Simulation summary

Rb2NiO2 [I4/mmm] by r2SCAN+U => principal component of the electric field gradient at the rubidium site 3.89 ×10²¹ V/m², EFG asymmetry parameter η at the Rb site 0.00, modulus of the rubidium nuclear quadrupole coupling e²Qq/h 12.6 MHz, max. NQR freq. (Rb) 6.28 MHz, principal component of the electric field gradient at the nickel site 0.61 ×10²¹ V/m², EFG asymmetry parameter η at the Ni site 0.00
BaAg3Au [I4mm] by DFT (r2SCAN) => principal component of the electric field gradient at the barium site 1.82 ×10²¹ V/m², EFG asymmetry parameter η at the Ba site 0.00, modulus of the barium nuclear quadrupole coupling e²Qq/h 10.4 MHz, max. NQR freq. (Ba) 5.21 MHz
InIr$_{4}$La$_{2}$Sb$_{3}$ [P$\bar{4}$m2] by DFT (r2SCAN) => principal component of the electric field gradient at the lanthanum site 6.01 ×10²¹ V/m², EFG asymmetry parameter η at the La site 0.59, modulus of the lanthanum nuclear quadrupole coupling e²Qq/h 30.0 MHz, max. NQR freq. (La) 6.19 MHz, principal component of the electric field gradient at the indium site -9.73 ×10²¹ V/m², EFG asymmetry parameter η at the In site 0.00
Rb$_{3}$SeF [Pm$\bar{3}$m] by r2SCAN+rVV10 => principal component of the electric field gradient at the rubidium site -5.48 ×10²¹ V/m², EFG asymmetry parameter η at the Rb site 0.00, modulus of the rubidium nuclear quadrupole coupling e²Qq/h 17.7 MHz, max. NQR freq. (Rb) 8.85 MHz, principal component of the electric field gradient at the selenium site 0.00 ×10²¹ V/m², principal component of the electric field gradient at the fluorine site 0.00 ×10²¹ V/m²
C$_{14}$H$_{10}$CdN$_{6}$O$_{6}$ [C2/c] by r2SCAN+rVV10 => principal component of the electric field gradient at the cadmium site -3.37 ×10²¹ V/m², EFG asymmetry parameter η at the Cd site 0.51
Ag$_{2}$VO$_{8}$P$_{2}$ [P2$_{1}$/c] by r2SCAN+U => principal component of the electric field gradient at the vanadium site 1.27 ×10²¹ V/m², EFG asymmetry parameter η at the V site 0.16, modulus of the vanadium nuclear quadrupole coupling e²Qq/h 1.60 MHz, max. NQR freq. (V) 0.342 MHz
C$_{12}$H$_{16}$Br$_{2}$CuN$_{4}$O$_{4}$ [P2$_{1}$/c] by r2SCAN+rVV10 => principal component of the electric field gradient at the copper site -14.4 ×10²¹ V/m², EFG asymmetry parameter η at the Cu site 0.23, modulus of the copper nuclear quadrupole coupling e²Qq/h 76.8 MHz, max. NQR freq. (Cu) 38.7 MHz, principal component of the electric field gradient at the bromine site -5.04 ×10²¹ V/m², EFG asymmetry parameter η at the Br site 0.66
Au$_{6}$NiMg [P4/mmm] by DFT (r2SCAN) => principal component of the electric field gradient at the magnesium site -0.13 ×10²¹ V/m², EFG asymmetry parameter η at the Mg site 0.00, modulus of the magnesium nuclear quadrupole coupling e²Qq/h 0.624 MHz, max. NQR freq. (Mg) 0.187 MHz, principal component of the electric field gradient at the nickel site -0.65 ×10²¹ V/m², EFG asymmetry parameter η at the Ni site 0.00
FeCrAs$_{4}$ [P2/m] by DFT (r2SCAN) => principal component of the electric field gradient at the chromium site -3.51 ×10²¹ V/m², EFG asymmetry parameter η at the Cr site 0.14, modulus of the chromium nuclear quadrupole coupling e²Qq/h 12.7 MHz, max. NQR freq. (Cr) 6.39 MHz, principal component of the electric field gradient at the iron site -9.55 ×10²¹ V/m², EFG asymmetry parameter η at the Fe site 0.91
AlRu$_{3}$Sc$_{4}$ [R$\bar{3}$m] by DFT (r2SCAN) => principal component of the electric field gradient at the aluminum site -0.34 ×10²¹ V/m², EFG asymmetry parameter η at the Al site 0.00, modulus of the aluminum nuclear quadrupole coupling e²Qq/h 1.21 MHz, max. NQR freq. (Al) 0.364 MHz
GeSb3Te6 [P21/m] by r2SCAN+rVV10 => principal component of the electric field gradient at the germanium site -3.95 ×10²¹ V/m², EFG asymmetry parameter η at the Ge site 0.16, modulus of the germanium nuclear quadrupole coupling e²Qq/h 18.7 MHz, max. NQR freq. (Ge) 3.11 MHz
InRbP$_{2}$S$_{7}$ [C2] by r2SCAN+rVV10 => principal component of the electric field gradient at the rubidium site 3.29 ×10²¹ V/m², EFG asymmetry parameter η at the Rb site 0.58, modulus of the rubidium nuclear quadrupole coupling e²Qq/h 10.6 MHz, max. NQR freq. (Rb) 5.59 MHz, principal component of the electric field gradient at the indium site -2.51 ×10²¹ V/m², EFG asymmetry parameter η at the In site 0.43
La2Fe3Ni [R-3m] by DFT (r2SCAN) => principal component of the electric field gradient at the lanthanum site -9.27 ×10²¹ V/m², EFG asymmetry parameter η at the La site 0.00, modulus of the lanthanum nuclear quadrupole coupling e²Qq/h 46.2 MHz, max. NQR freq. (La) 9.90 MHz, principal component of the electric field gradient at the nickel site -1.81 ×10²¹ V/m², EFG asymmetry parameter η at the Ni site 0.00
Rb2Cr(SO4)2·6H2O [P21/c] by r2SCAN+U => principal component of the electric field gradient at the rubidium site -1.48 ×10²¹ V/m², EFG asymmetry parameter η at the Rb site 0.83, modulus of the rubidium nuclear quadrupole coupling e²Qq/h 4.79 MHz, max. NQR freq. (Rb) 2.66 MHz, principal component of the electric field gradient at the chromium site -5.42 ×10²¹ V/m², EFG asymmetry parameter η at the Cr site 0.21
GaLa$_{3}$N [Cmcm] by r2SCAN+rVV10 => principal component of the electric field gradient at the gallium site 7.57 ×10²¹ V/m², EFG asymmetry parameter η at the Ga site 0.63, modulus of the gallium nuclear quadrupole coupling e²Qq/h 31.3 MHz, max. NQR freq. (Ga) 16.6 MHz, principal component of the electric field gradient at the nitrogen site 0.62 ×10²¹ V/m², EFG asymmetry parameter η at the N site 0.05
ordered Cu$_{3}$Ta$_{0.6}$Nb$_{0.4}$S$_{4}$ [P$\bar{4}$2m] by DFT (r2SCAN) => principal component of the electric field gradient at the niobium site -0.076 ×10²¹ V/m², EFG asymmetry parameter η at the Nb site 0.32, modulus of the niobium nuclear quadrupole coupling e²Qq/h 0.591 MHz, max. NQR freq. (Nb) 0.098 MHz
NbSrBa$_{2}$O$_{6}$ [C2/m] by DFT (r2SCAN) => principal component of the electric field gradient at the barium site -5.00 ×10²¹ V/m², EFG asymmetry parameter η at the Ba site 0.92, modulus of the barium nuclear quadrupole coupling e²Qq/h 28.5 MHz, max. NQR freq. (Ba) 16.2 MHz, principal component of the electric field gradient at the strontium site -3.86 ×10²¹ V/m², EFG asymmetry parameter η at the Sr site 0.04
ScAgBaTe$_{2}$Se [Cmcm] by r2SCAN+rVV10 => principal component of the electric field gradient at the scandium site 1.41 ×10²¹ V/m², EFG asymmetry parameter η at the Sc site 0.23, modulus of the scandium nuclear quadrupole coupling e²Qq/h 7.49 MHz, max. NQR freq. (Sc) 1.60 MHz, principal component of the electric field gradient at the tellurium site 8.35 ×10²¹ V/m², EFG asymmetry parameter η at the Te site 0.74
Sn$_{2}$CuEu [Cmcm] by DFT (r2SCAN) => principal component of the electric field gradient at the europium site 3.95 ×10²¹ V/m², EFG asymmetry parameter η at the Eu site 0.68, modulus of the europium nuclear quadrupole coupling e²Qq/h 86.3 MHz, max. NQR freq. (Eu) 24.1 MHz, principal component of the electric field gradient at the copper site -0.92 ×10²¹ V/m², EFG asymmetry parameter η at the Cu site 0.45
Fe$_{9}$HfSc$_{2}$ [R$\bar{3}$m] by DFT (r2SCAN) => principal component of the electric field gradient at the scandium site 0.51 ×10²¹ V/m², EFG asymmetry parameter η at the Sc site 0.00, modulus of the scandium nuclear quadrupole coupling e²Qq/h 2.70 MHz, max. NQR freq. (Sc) 0.578 MHz, principal component of the electric field gradient at the hafnium site 19.1 ×10²¹ V/m², EFG asymmetry parameter η at the Hf site 0.00
PtNiSr$_{2}$N [P4/mmm] by DFT (r2SCAN) => principal component of the electric field gradient at the strontium site -10.4 ×10²¹ V/m², EFG asymmetry parameter η at the Sr site 0.80, modulus of the strontium nuclear quadrupole coupling e²Qq/h 76.5 MHz, max. NQR freq. (Sr) 12.1 MHz, principal component of the electric field gradient at the nickel site -2.71 ×10²¹ V/m², EFG asymmetry parameter η at the Ni site 0.00
InNi$_{4}$Ca [F$\bar{4}$3m] by DFT (r2SCAN) => principal component of the electric field gradient at the calcium site 0.00 ×10²¹ V/m², principal component of the electric field gradient at the nickel site -1.70 ×10²¹ V/m², EFG asymmetry parameter η at the Ni site 0.00, modulus of the nickel nuclear quadrupole coupling e²Qq/h 6.67 MHz, max. NQR freq. (Ni) 3.34 MHz, principal component of the electric field gradient at the indium site 0.00 ×10²¹ V/m²
Ga$_{7}$Mn$_{5}$Sc [Imm2] by DFT (r2SCAN) => principal component of the electric field gradient at the scandium site 1.54 ×10²¹ V/m², EFG asymmetry parameter η at the Sc site 0.09, modulus of the scandium nuclear quadrupole coupling e²Qq/h 8.21 MHz, max. NQR freq. (Sc) 1.76 MHz
TlMn2O4 [C2/c] by r2SCAN+U => principal component of the electric field gradient at the thallium site 3.09 ×10²¹ V/m², EFG asymmetry parameter η at the Tl site 0.30